DFT results

According to r2SCAN+rVV10, Ti2Rh8Zn3InGa2 (space group I4/mmm) has a theoretical energy band gap of 0.00 eV. According to r2SCAN+rVV10, Ba(OH)2·H2O (space group Pmc21) has a band gap pressure coefficient of 56.9 meV/GPa, a theoretical band gap volume deformation potential of -2.24 eV, a theoretical derivative of the smallest direct gap with respect to ln V of -2.34 eV and a bulk modulus (K) of 39.4 GPa. At the r2SCAN level, In (space group I4/mmm) (+0.8% uniaxial strain along [110]) shows an electron-phonon coupling strength λ of 1.217 and a mean free path of electrons at 300 K of 7.150 nm. When unstrained In (fct, I4/mmm) is measured, the electron–phonon coupling constant is 0.834 (tunnelling spectroscopy). According to r2SCAN, the (101) surface of Ba3Ti2S7 (space group I4/mmm) (ending in half a plane of S over TiS, S and Ba) has a surface energy σ of 0.47 J m⁻². According to r2SCAN+U and HSE06, Bi3MnO7 (space group Pm) (remark: signs depend on the cell's orientation) has a piezoelectric constant d31 of 1.8 pC/N, a piezoelectric constant d32 of -0.5 pC/N, a piezoelectric constant d33 of 6.0 pC/N and a piezoelectric constant d35 of -5.1 pC/N. According to SOGGA11, PdNi3Au3In3 (space group P3m1) ((0001) in-plane biaxial strain of -1.6%) has a near-Fermi-level density of states (DOS, window half-width ≈ 0.2 eV) of 0.558 states/eV per atom, a total energy per atom referenced to zero strain of 6.075 meV/atom and a mean biaxial stress (tension positive) of -3.288 GPa. According to r2SCAN+rVV10, RbCuPuTe2Se (space group P21/m) has a magnetization M of 0.00 μB/atom. According to r2SCAN, Fe3Co3Si2 (space group R3m) has a combined compliance S11 + S12 (0 K) of 2.01 1/TPa, an elastic compliance constant s13 at T = 0 K of -0.58 1/TPa and an elastic compliance constant s33 at T = 0 K of 2.60 1/TPa. According to r2SCAN+rVV10 with HSE06 band edges, monoclinic BiVO4(11-1) with a MgSb2O6(001) overlayer has a valence band step from BiVO4 to MgSb2O6 of -0.742 eV and a conduction band step from BiVO4 to MgSb2O6 of -0.609 eV. According to r2SCAN+rVV10 with HSE06 band edges, CsH(100) with a tetragonal GeO2(100) overlayer has a valence band step from CsH to GeO2 of -3.55 eV and a conduction band step from CsH to GeO2 of -3.02 eV. At the r2SCAN level, Zr3AlC2 MAX phase shows a plasma energy ħω_p of 3.45 eV, an rms Fermi velocity ⟨v_F²⟩^(1/2) of 5.37 ×10⁵ m/s, a ρ_0λ product of 22.9 ×10⁻¹⁶ Ω m², a plasma frequency along the direction where it is lowest of 1.72 eV, a maximum plasma energy ħω_p of 4.04 eV and a ρλ product along the best axis of 16.9 ×10⁻¹⁶ Ω m². According to HSE06, scheelite-type YVO4 ((100) in-plane biaxial strain of -2%) has a theoretical lowest direct band-gap energy E_dir of 4.321 eV. As measured, unstrained YVO4 (I41/amd) has a band gap of 3.8 eV. According to r2SCAN+rVV10, a WTeSe/MoTe2 heterobilayer has an E_b of 17.37 meV Å⁻², a d_interlayer of 3.695 angstrom and an interfacial dipole step ΔV of 0.057 eV. At the r2SCAN level, Y2NiRh (space group Amm2) shows a volume per atom of 20.6 Å³ per atom. According to BEEF-vdW, In4Al3As2Sb5 (space group R3m) has a lowest q = 0 optical phonon frequency ν_opt (minus sign if imaginary) of 21.87 cm⁻¹. According to r2SCAN+rVV10, Sr2SbI (space group R-3m) has an average volume of strontium atoms by Bader partitioning of 21.9 Å³, an average volume of antimony atoms by Bader partitioning of 57.5 Å³ and an average volume of iodine atoms by Bader partitioning of 55.9 Å³. At the r2SCAN+rVV10 level, KAuI4 (space group P21/c) shows a bulk modulus of 15 GPa. At the r2SCAN level, x-Ca2SiO4 (temperature: 300 K) shows an ω at 50% κ_ph accumulation of 61 cm⁻¹ and an ω at 90% κ_ph accumulation of 273 cm⁻¹. According to r2SCAN+D3(BJ), H2AlBr5 (space group P1) has a lowest q = 0 optical phonon frequency ν_opt (minus sign if imaginary) of 31.40 cm⁻¹. According to PBE0, BaMg2O3 (space group Immm) (biaxially strained by +1.6% in the (100) plane, cell otherwise fixed) has a theoretical energy band gap of 5.43 eV. At the r2SCAN+rVV10 level, a film of YGe3(010) on CoSi2(110) shows a work of separation of 2.92 J m⁻², a shortest distance across the interface of 2.35 angstrom and a contact potential of 0.104 eV. At the r2SCAN level, Cu2MgGeTe4 (space group I-42m) (remark: no self-trapped carrier was found) shows a self-trapping energy E_ST of a hole of 0.00 eV. At the r2SCAN+U level, ZnPaMo2O8 (space group I-4) shows a protactinium site moment of 0.08 μ_B. According to HSE06, Sr2NiPd (space group P63/mmc) has an E_form of -0.32 eV/atom.